With r2SCAN+rVV10 with HSE06 band edges, we obtain for a film of tetragonal InGaP2 (100) [zincblende (110)] on β-ZrMo2O8 (001) a valence offset (film less substrate) of 3.44 eV and a conduction offset (film less substrate) of 0.89 eV.
With r2SCAN+rVV10 with HSE06 band edges, we obtain for P21 HfZrO4(001) [ferroelectric hafnia (100)] on I-42m Zr3GeO8(001) a valence offset (film less substrate) of 0.21 eV and a conduction offset (film less substrate) of 0.21 eV.
Calculations on a film of tetragonal AgInS2 (110) on cubic Ge (110) with r2SCAN+rVV10 with HSE06 band edges (remark: not checked against measurements) yield a valence offset (film less substrate) of -1.39 eV and a conduction offset (film less substrate) of -0.60 eV.
Calculations on a film of orthorhombic perovskite YScO3 (110) on rhombohedral Sb2TeSe2 (0001) with r2SCAN+rVV10 with HSE06 band edges yield a valence offset (film less substrate) of -1.22 eV and a conduction offset (film less substrate) of 4.58 eV.
Calculations on P2/c ZnWO4(111) on P2/c InNbO4(11-1) with r2SCAN+rVV10 with HSE06 band edges yield a valence offset (film less substrate) of 0.18 eV and a conduction offset (film less substrate) of -0.34 eV.
Calculations on a film of cubic CdSe (110) on chalcopyrite AgGaTe2 (110) with HSE06 hybrid DFT (remark: not checked against measurements) yield a valence offset (film less substrate) of -0.96 eV and a conduction offset (film less substrate) of -0.64 eV.
With r2SCAN+rVV10 with HSE06 band edges, we obtain for a film of cubic SrSe (100) on SiO2 (001) [I-42d] a valence offset (film less substrate) of 3.95 eV and a conduction offset (film less substrate) of -0.938 eV.
Calculations on a film of orthorhombic Ge2ON2 (110) on cubic C (110) with r2SCAN+rVV10 with HSE06 band edges yield a valence offset (film less substrate) of -1.53 eV and a conduction offset (film less substrate) of -2.37 eV.
Calculations on a film of cubic GaN (110) on orthorhombic perovskite KNbO3 (010) with r2SCAN+rVV10 with HSE06 band edges yield a valence offset (film less substrate) of 2.09 eV and a conduction offset (film less substrate) of 1.80 eV.
Calculations on a film of rhombohedral Y6WO12 (10-11) on monoclinic Zn2V2O7 (021) with r2SCAN+rVV10 with HSE06 band edges yield a valence offset (film less substrate) of 0.52 eV and a conduction offset (film less substrate) of 1.48 eV.
With r2SCAN+rVV10 with HSE06 band edges, we obtain for a film of hexagonal WSe2 (0001) on hexagonal GaN (11-20), fit 3 a valence offset (film less substrate) of 1.19 eV and a conduction offset (film less substrate) of -0.590 eV.
With r2SCAN+rVV10 with HSE06 band edges, we obtain for I41/amd TiO2(112) on Fm-3m Na2O(110), fit 2 a valence offset (film less substrate) of -1.24 eV and a conduction offset (film less substrate) of -1.24 eV.